Calculated properties

r2SCAN+D3(BJ)-ATM gives As(S) (next to 3 Sn) in HfSn3S6Se2 (C2/m, monoclinic) (substituted fraction x = 1/12) a total spin magnetic moment of the cell of 1 Bohr magnetons and a largest atomic spin magnetic moment of 0.368 Bohr magnetons.
DFT (r2SCAN) gives Ag substituting for Zn (site 1 of 2) in BeZn3O4 (Pmn21) (1 in 12) a total spin magnetic moment of the cell of 1 Bohr magnetons and a largest atomic spin magnetic moment of 0.325 Bohr magnetons.
DFT (PBEsol) predicts that neutral V(O) (site 11 of 12) in PbBi3Fe3TiO12 (P1, triclinic) (40-atom host supercell) (remark: not the ground state) has a total spin magnetic moment of the cell of 28 Bohr magnetons and a largest atomic spin magnetic moment of 3.599 Bohr magnetons.
DFT (LDA) predicts that P(O) (4-fold site) in RbCrS2O8 (P-3, trigonal) (substituted fraction x = 1/24) (remark: doubtful: the run may have ended in a false, metastable or unconverged electronic or spin state) has a total spin magnetic moment of the cell of 8 Bohr magnetons.
DFT (PBEsol) predicts that Au(Zn) in Cs3ZnH5 (I4/mcm, tetragonal) (substituted fraction x = 1/4) (remark: doubtful: the moment doesn't fit the electron count, so bands are partly filled on this k-mesh) has a total spin magnetic moment of the cell of 0.889 Bohr magnetons and a largest atomic spin magnetic moment of 0.142 Bohr magnetons.
EV93 gives neutral Ga(Sb) (site 1 of 5) in Ga3Al3AsSb5 (P3m1, trigonal) (36-atom host supercell) (remark: doubtful: the moment doesn't fit the electron count, so bands are partly filled on this k-mesh) a total spin magnetic moment of the cell of 0.877 Bohr magnetons and a largest atomic spin magnetic moment of 0.107 Bohr magnetons.
rVV10 predicts that Li(Hf) in 1T-hafnium disulfide (P-3m1, trigonal) (substituted fraction x = 1/9) (remark: doubtful: the moment doesn't fit the electron count, so bands are partly filled on this k-mesh) has a total spin magnetic moment of the cell of 1.472 Bohr magnetons and a largest atomic spin magnetic moment of 0.149 Bohr magnetons.
DFT (PBEsol) gives Br(Se) (site 2 of 4) in ordered Cd0.375Zn0.625Se0.5Te0.5 (R3m, rhombohedral) (25% Br-doped) (remark: doubtful) a total spin magnetic moment of the cell of 0.131 Bohr magnetons and a largest atomic spin magnetic moment of 0.042 Bohr magnetons.
r2SCAN+D4 gives a neutral P vacancy (next to 3 Ca and 4 Mg) in CaMg5P4 (P-3m1) (40-atom cell) (remark: doubtful) a total spin magnetic moment of the cell of 0.922 Bohr magnetons.
PBEsol+D3 predicts that Ga(Si) in Lu2GeSiO7 (Cm, monoclinic) (substituted fraction x = 1/4) has a total spin magnetic moment of the cell of 0.999 Bohr magnetons and a largest atomic spin magnetic moment of 0.598 Bohr magnetons.
optB88-vdW predicts that H substituting for O (site 1 of 6) in TaNbO5 (C2) (1 in 20) has a total spin magnetic moment of the cell of 0.982 Bohr magnetons and a largest atomic spin magnetic moment of 0.458 Bohr magnetons.
DFT (PBEsol) gives Ge substituting for P in SrHfP2O8 (C2/m) (1 in 6) a total spin magnetic moment of the cell of 1 Bohr magnetons and a largest atomic spin magnetic moment of 0.475 Bohr magnetons.
DFT (r2SCAN) gives Re(Si) in SrSi2-type barium disilicide (substituted fraction x = 1/16) (remark: doubtful: the moment doesn't fit the electron count, so bands are partly filled on this k-mesh) a total spin magnetic moment of the cell of 0.805 Bohr magnetons and a largest atomic spin magnetic moment of 0.325 Bohr magnetons.
DFT (LDA) predicts that Si(As) (site 4 of 4) in ordered AlP0.5As0.5 (P1, triclinic) (substituted fraction x = 1/8) (remark: doubtful: the moment doesn't fit the electron count, so bands are partly filled on this k-mesh) has a total spin magnetic moment of the cell of 0.545 Bohr magnetons and a largest atomic spin magnetic moment of 0.188 Bohr magnetons.